Pt2RhGe [Fmmm] was studied in DFT-PBEsol, where its minimum eigenvalue of the electron-phonon resistivity tensor ρe-ph at room temperature equals 44.74 μΩ·cm, its ρ_max/ρ_min over crystal directions equals 1.50, its resistivity due to phonon scattering at 77 K, calculated with Ziman's formula equals 9.64 μΩ·cm, its relative temperature coefficient of the electron-phonon resistivity, d(ln ρ)/dT, at room temperature equals 0.353 % per K, its Drude relaxation time at room temperature equals 9.5 fs and its Drude plasma frequency ωp from PBEsol equals 3.11 eV.
ScCa5O6 [C2/m, #12] was studied in DFT-PBEsol, where its minimum eigenvalue of the electron-phonon resistivity tensor ρe-ph at room temperature equals 21.65 μΩ·cm, its ρ_max/ρ_min over crystal directions equals 1.27, its resistivity due to phonon scattering at 77 K, calculated with Ziman's formula equals 0.95 μΩ·cm, its relative temperature coefficient of the electron-phonon resistivity, d(ln ρ)/dT, at room temperature equals 0.462 % per K, its Drude relaxation time at room temperature equals 19.3 fs and its Drude plasma frequency ωp from PBEsol equals 3.20 eV.